DFT results

Task: estimate the r2SCAN shifted to the HSE06 gap result for GaAl2As3 (Cc).
Answer: computed absorption onset relative to the band gap 0.32 eV, direct-transition absorption onset at α = 10 × 10⁴ cm⁻¹ 3.10 eV, direct-transition absorption coefficient α(589 nm) 0.00 per μm and ideal solar conversion efficiency of a 0.5 micron thick PV cell without phonon-assisted absorption 11.9 %

Task: estimate the PBEsol + SOC result for Zr4Sb2AsP (P-3m1).
Answer: Eliashberg coupling constant λ 0.15, proportion of the total e-ph coupling strength λ carried by the three lowest-lying branches 21 %, Tc 0.00 K, anisotropic superconducting transition temperature 0.00 K, γ (with electron-phonon mass enhancement) 6.2 mJ/(K² mol of formula units) and total density of states at EF (spin up + spin down) 0.28 per eV per atom

Q: What does r2SCAN with HSE06 band edges give for Re on AlGaAs2(001) (remark: this method failed a lab check: a barrier's change between two contacts on one III–V crystal; this method failed a lab check: a barrier's change between two nitrides or other such compounds on Si or Ge)?
A: The n-type SBH is 1.05 eV and the p-type SBH is 0.693 eV.

Task: estimate the r2SCAN+rVV10 with HSE06 band edges result for Fm-3m Mg2Ge(110) on I-42d CuInSe2(101).
Answer: Ev(Mg2Ge) - Ev(CuInSe2) 0.807 eV and Ec(Mg2Ge) - Ec(CuInSe2) 0.486 eV

Q: What does DFT (r2SCAN) give for HfVRu2 (Fm-3m)?
A: The density of states at the Fermi level is 0.45 per eV per atom.

Q: What does r2SCAN+rVV10 give for CdAlSbS (R3m)?
A: The bulk modulus K is 57 GPa.

Q: What does r2SCAN+U shifted to the HSE06 gap give for MgVO3 (Pnma)?
A: The static index of refraction (electronic only) is 2.45, the ε_inf is 5.99, the index of refraction n for 589 nm light is 2.89, the static electronic birefringence is 0.304, the Δn(589 nm) is 0.670 and the direct-transition absorption onset at α = 1 × 10⁴ cm⁻¹ is 2.06 eV.

Task: estimate the r2SCAN+D3(BJ) result for Ba3Sn2O7 (Cmmm) (-1% biaxial strain in the (001) plane).
Answer: average high-frequency dielectric constant 4.121 and isotropically averaged refractive index n(λ → ∞) 2.030

Q: What does a dielectric-dependent hybrid + SOC give for the interface of Pb0.5Ba0.5HfO3 with BaSnO3, (001) orientation, at the in-plane lattice constant of BaSnO3?
A: The Ev(Ba0.5Pb0.5HfO3) - Ev(BaSnO3) is 0.892 eV, the computed bandgap of Pb0.5Ba0.5HfO3 is 4.457 eV and the computed bandgap of BaSnO3 is 3.031 eV.

Q: What does DFT (r2SCAN) give for the orthorhombic CaNbO3 (120) surface?
A: The E_vac − EF is 2.51 eV.

Q: What does DFT (r2SCAN) give for Ti5Pt3 (P63/mcm)?
A: The Fermi-level DOS including spin-orbit effects is 0.61 per eV per atom and the spin-orbit-corrected cohesive energy E_coh is 5.70 eV per atom.

Task: estimate the hybrid DFT (HSE06) result for the (102) surface of MgCdZn2S4 (I-42m) (ending in MgCdZn2S4 over MgCdZn2S4, from the bulk band edges).
Answer: surface ionisation energy 6.84 eV